| Crystal | Symmetry | System | Theory | Median free path (heat carriers) [nm] | Median speed (heat carriers) [km/s] | Median lifetime (heat carriers) [ps] |
|---|---|---|---|---|---|---|
| CsAgTeS3 | P2_1/c | 300 K | r²SCAN+rVV10 | 18 | 1.5 | 10 |